Computed values

r2SCAN+rVV10 with HSE06 band edges gives P213 CoSi(111) on P63mc AlN(0001)A (remark: this method failed a lab check: a barrier's change between two metals on one substrate) an n-SBH of 2.67 eV and a p-SBH of 2.98 eV.

r2SCAN with spin–orbit coupling gives beta-lithium phosphate a spin splitting of the valence band of 0.00 meV and a spin splitting of the conduction band of 0.00 meV.

r²SCAN gives In7Nb12Ta12C12 (P-6m2, #187) a net spin moment of 0.00 μ_B/atom.

r2SCAN with spin–orbit coupling gives electrons as charge carriers in orthorhombic germanium disulfide a 600 K Seebeck coefficient when doped to 1e+18 carriers per cubic centimeter of -700 uV/K, a 600 K Seebeck coefficient when doped to 1e+19 carriers per cubic centimeter of -501 uV/K, a 600 K Seebeck coefficient when doped to 1e+20 carriers per cubic centimeter of -304 uV/K and a 600 K Seebeck coefficient when doped to 1e+21 carriers per cubic centimeter of -119 uV/K.

r²SCAN gives BiErO4 (C2/c, #15) an atomic volume of 12.9 A^3/atom.

r²SCAN predicts that Al5CuPdLa (Imm2, #44) has a temperature coefficient of resistivity at 300 K of 0.37 % per K, a resistivity ρ at T = 77 K of 2.9 μΩ cm, a lowest 8 nm nanowire resistivity among the three axes at 300 K of 34 μΩ cm, a current-weighted average electron MFP ⟨ℓ⟩ at 300 K of 9.6 nm, a Drude relaxation time at 300 K of 12 fs and an electronic thermal conductivity κe at 300 K estimated using the Wiedemann-Franz law of 37 W m-1 K-1.

r²SCAN gives Mo2Sm2C3 (C2/m, #12) a ⟨V_Bader⟩(Sm) of 18.0 Å^3, a ⟨V_Bader⟩(Mo) of 16.2 Å^3 and a ⟨V_Bader⟩(C) of 13.6 Å^3.

GGA-PBEsol gives Hg2BeSTe2 (P6_3mc, #186) a minimum optical phonon frequency ω_min at the Γ point (imaginary modes negative) of 10.37 cm-1.

DD-r2SCANH with spin-orbit coupling predicts that Ag3SnP7 (P21/m) has a theoretical band gap of 1.02 eV.

r²SCAN predicts that AgCuSr (I-4m2, #119) has a N(EF) of 0.40 per eV per atom.

r²SCAN predicts that Ta3AsTe3 (P6_3/m, #176) has a Ta-5d N(EF) per eV per Ta atom of 0.43, an As-4s N(EF) per eV per As atom of 0.003, an As-4p N(EF) per eV per As atom of 0.093, a Te-5s N(EF) per eV per Te atom of 0.003 and a Te-5p N(EF) per eV per Te atom of 0.072.

GGA-PBE gives TlAsSe2 (P21/c) a cell length a of 6.452 Å, a cell length b of 24.850 Å, a lattice constant c of 12.944 Å and a unit-cell angle β of 110.51 deg.

r²SCAN predicts that SnMnCa (P-62m, #189) has an E_form of -0.48 eV atom⁻¹.

optB88-vdW gives a neutral Sb antisite on the P site in Ga2In2PSb3 (Amm2, #38) (32-atom cell, from the pure elements) (remark: doubtful: it includes the strain energy of another functional's geometry) a formation energy of 0.16 eV.

r2SCAN+rVV10 gives Sn2ZrHfSe2Te6 (Pm, #6) a theoretical band gap of 0.00 eV.

r²SCAN predicts that Cu3NiPd4 (P4/mmm, #123) has an electronic DOS in a window of about ±0.4 eV centered on the Fermi energy of 0.678 states/eV per atom, a spin polarization ratio near the Fermi energy of -43.01 % and a max. atomic spin moment ms of 1.126 μ_B.

r²SCAN predicts that Ti4Pb2O9F2 (C2/m, #12) has a phonon contribution to the Helmholtz free energy (T = 50 K) of 61 meV atom⁻¹, a phonon contribution to the Helmholtz free energy (T = 100 K) of 59 meV atom⁻¹, a phonon contribution to the Helmholtz free energy (T = 200 K) of 47 meV atom⁻¹, a phonon contribution to the Helmholtz free energy (T = 298 K) of 28 meV atom⁻¹, a phonon contribution to the Helmholtz free energy (T = 600 K) of -68 meV atom⁻¹ and a phonon contribution to the Helmholtz free energy (T = 1000 K) of -251 meV atom⁻¹.

r2SCAN+rVV10 predicts that AlHCl4 (C2/c, #15) has an E_above_hull of 61 meV atom⁻¹, a cohesive energy (E_coh) of 3.27 eV atom⁻¹ and a density ρ of 2.05 g/cm³.

HSE gives IrTlPbH6 (P3m1) a theoretical band gap of 2.85 eV.

r2SCAN+SOC gives the (001) surface plane of Ag3Pt2 (I4/mmm, #139) (10.3 Å film) an electron work function of 4.43 eV.

HSE06 with spin–orbit coupling predicts that hole carriers in Sr2CN2Cl2 (C2/m, #12) has a 600 K Seebeck coefficient when doped to 1e+18 carriers per cubic centimeter of 825 uV/K, a 600 K Seebeck coefficient when doped to 1e+19 carriers per cubic centimeter of 627 uV/K, a 600 K Seebeck coefficient when doped to 1e+20 carriers per cubic centimeter of 429 uV/K and a 600 K Seebeck coefficient when doped to 1e+21 carriers per cubic centimeter of 235 uV/K.

PET-OMAD-S (machine-learned potential) gives Ge5SSe3Te (R3m) (+1% biaxial strain in the (0001) plane) a minimum optical phonon frequency ω_min at the Γ point (imaginary modes negative) of 40.07 cm-1.

r2SCAN+U gives Ca3LaCr2Ti2O12 (P1) an EFG Vzz (La) of 8.69 ×10²¹ V/m², an EFG asymmetry parameter η at the La site of 0.74, an abs(CQ) for La of 43.3 MHz and a highest nuclear quadrupole resonance frequency of lanthanum of 8.73 MHz.

N12-SX predicts that TiSi (Cmmm) has an electronic DOS in a window of about ±0.4 eV centered on the Fermi energy of 0.381 states/eV per atom.